First-principles data

Task: estimate the r2SCAN meta-GGA result for BaFeAsO (P4/nmm).
Answer: zz component of the Ba electric-field-gradient tensor in its principal axis system 4.46 ×10²¹ V/m², electric field gradient asymmetry η at the barium nucleus 0.02, magnitude of the Ba quadrupole coupling constant 25.4 MHz, highest Ba NQR frequency 12.7 MHz, zz component of the Fe electric-field-gradient tensor in its principal axis system 3.33 ×10²¹ V/m² and electric field gradient asymmetry η at the iron nucleus 0.00

Task: estimate the r2SCAN meta-GGA result for Sc8C3OS4 (R-3m, No. 166).
Answer: zz component of the C electric-field-gradient tensor in its principal axis system -0.20 ×10²¹ V/m², electric field gradient asymmetry η at the carbon nucleus 0.64, zz component of the O electric-field-gradient tensor in its principal axis system -0.41 ×10²¹ V/m², electric field gradient asymmetry η at the oxygen nucleus 0.00, magnitude of the O quadrupole coupling constant 0.252 MHz and highest O NQR frequency 0.076 MHz

Q: What does r2SCAN meta-GGA give for La2RhAg (R-3m, No. 166)?
A: The zz component of the La electric-field-gradient tensor in its principal axis system is -1.64 ×10²¹ V/m², the electric field gradient asymmetry η at the lanthanum nucleus is 0.00, the magnitude of the La quadrupole coupling constant is 8.16 MHz, the highest La NQR frequency is 1.75 MHz, the zz component of the Rh electric-field-gradient tensor in its principal axis system is -1.79 ×10²¹ V/m² and the electric field gradient asymmetry η at the rhodium nucleus is 0.00.

Task: estimate the r²SCAN+U+rVV10 result for Na2MnAuBr6 (P1).
Answer: zz component of the Mn electric-field-gradient tensor in its principal axis system -1.43 ×10²¹ V/m², magnitude of the Mn quadrupole coupling constant 11.4 MHz and highest Mn NQR frequency 3.37 MHz

Task: estimate the r2SCAN meta-GGA result for Sc2VGaN (P4/mmm, No. 123).
Answer: zz component of the N electric-field-gradient tensor in its principal axis system -0.05 ×10²¹ V/m², electric field gradient asymmetry η at the nitrogen nucleus 0.00, magnitude of the N quadrupole coupling constant 0.025 MHz and highest N NQR frequency 0.019 MHz

Q: What does r2SCAN meta-GGA give for PtCu (P-6m2, No. 187)?
A: The zz component of the Cu electric-field-gradient tensor in its principal axis system is -2.64 ×10²¹ V/m², the electric field gradient asymmetry η at the copper nucleus is 0.00, the magnitude of the Cu quadrupole coupling constant is 14.1 MHz and the highest Cu NQR frequency is 7.03 MHz.

Task: estimate the r2SCAN meta-GGA result for Ca6Ge2NF (Fm-3m, No. 225).
Answer: zz component of the F electric-field-gradient tensor in its principal axis system 0.00 ×10²¹ V/m²

Q: What does r2SCAN meta-GGA give for La4NiSn3 (Pmm2)?
A: The zz component of the Ni electric-field-gradient tensor in its principal axis system is -3.61 ×10²¹ V/m², the electric field gradient asymmetry η at the nickel nucleus is 0.01, the magnitude of the Ni quadrupole coupling constant is 14.1 MHz and the highest Ni NQR frequency is 7.07 MHz.

Q: What does r2SCAN meta-GGA give for CsH5I2O6F4 (P21/c, No. 14)?
A: The zz component of the Cs electric-field-gradient tensor in its principal axis system is 4.96 ×10²¹ V/m², the electric field gradient asymmetry η at the cesium nucleus is 0.68, the magnitude of the Cs quadrupole coupling constant is 0.411 MHz, the highest Cs NQR frequency is 0.084 MHz, the zz component of the I electric-field-gradient tensor in its principal axis system is -68.0 ×10²¹ V/m² and the electric field gradient asymmetry η at the iodine nucleus is 0.79.

Task: estimate the r2SCAN meta-GGA result for MgAg8Ga6 (R-3, No. 148).
Answer: zz component of the Mg electric-field-gradient tensor in its principal axis system -1.12 ×10²¹ V/m², electric field gradient asymmetry η at the magnesium nucleus 0.00, magnitude of the Mg quadrupole coupling constant 5.40 MHz, highest Mg NQR frequency 1.62 MHz, zz component of the Ga electric-field-gradient tensor in its principal axis system -4.01 ×10²¹ V/m² and electric field gradient asymmetry η at the gallium nucleus 0.02

Q: What does r²SCAN+rVV10 give for CdH2SCl2 (Cmc21, No. 36)?
A: The zz component of the Cd electric-field-gradient tensor in its principal axis system is 5.47 ×10²¹ V/m², the electric field gradient asymmetry η at the cadmium nucleus is 0.80, the zz component of the H electric-field-gradient tensor in its principal axis system is 1.89 ×10²¹ V/m², the electric field gradient asymmetry η at the hydrogen nucleus is 0.07, the magnitude of the H quadrupole coupling constant is 0.130 MHz and the highest H NQR frequency is 0.100 MHz.

Task: estimate the r²SCAN+rVV10 result for Y6C2Bi3 (I4/mmm, No. 139).
Answer: zz component of the C electric-field-gradient tensor in its principal axis system -0.25 ×10²¹ V/m² and electric field gradient asymmetry η at the carbon nucleus 0.00